Calculated properties

compound & functional & result \\
\hline
Ho(101̄1)/ScPtSb(110) junction & r2SCAN+rVV10 & minimum distance across the interface d_min 2.80 Å; dipole-induced potential shift at the interface -0.620 eV \\
ScSe(100)/ZnCO₃(101̄4) junction & r2SCAN+rVV10 & minimum distance across the interface d_min 2.10 Å; dipole-induced potential shift at the interface -0.55 eV \\
AuSn(101̄1)/Ca₄Bi₂O(001) junction & r2SCAN+rVV10 & minimum distance across the interface d_min 2.80 Å \\
Mg₂Si(111)/Si(111) junction & r2SCAN+rVV10 & minimum distance across the interface d_min 2.52 Å \\
Cu₃Sn(100)/ScAlN₂(010) [wurtzite (10-10)] junction & r2SCAN+rVV10 & minimum distance across the interface d_min 2.04 Å; dipole-induced potential shift at the interface 2.37 eV \\
Im-3m Cr(100) on P63/m Si3N4(10-10) & r2SCAN+rVV10 & minimum distance across the interface d_min 2.03 Å; dipole-induced potential shift at the interface -1.95 eV \\
P41212 SiO2(100) on I-42d ZnSnAs2(110) & r2SCAN+rVV10 & minimum distance across the interface d_min 1.82 Å \\
Hf₃AlN(021)/MgSiAs₂(101) junction & r2SCAN+rVV10 & minimum distance across the interface d_min 2.41 Å; dipole-induced potential shift at the interface 0.57 eV \\
La₂BiO₂(103)/AlInP₂(100) [zincblende (110)] junction & r2SCAN+rVV10 & minimum distance across the interface d_min 1.79 Å; dipole-induced potential shift at the interface -1.61 eV \\
fcc Co(100)/NaTmS₂(101̄4) junction & r2SCAN+rVV10 & minimum distance across the interface d_min 2.44 Å; dipole-induced potential shift at the interface 1.07 eV \\
TiSi₂(021) [Cmcm]/CdF₂(110) junction & r2SCAN+rVV10 & minimum distance across the interface d_min 1.69 Å; dipole-induced potential shift at the interface 0.678 eV \\
Hf₂Si(101)/MgGeN₂(100) junction & r2SCAN+rVV10 & minimum distance across the interface d_min 1.91 Å; dipole-induced potential shift at the interface -0.39 eV \\
Fm-3m Al(100) on Fd-3m La2Sn2O7(100) & r2SCAN+rVV10 & minimum distance across the interface d_min 1.77 Å \\
IrO₂(101)/Ag₄SiO₄(110) junction & r2SCAN+rVV10 & minimum distance across the interface d_min 2.10 Å; dipole-induced potential shift at the interface 1.23 eV \\
CuMnAs(001)/Bi₂OS₂(001) junction & r2SCAN+rVV10 & minimum distance across the interface d_min 2.25 Å \\
P63/mmc Ru(0001) on R-3c Al2O3(0001), fit 3 & r2SCAN+rVV10 & minimum distance across the interface d_min 2.43 Å; dipole-induced potential shift at the interface 0.499 eV \\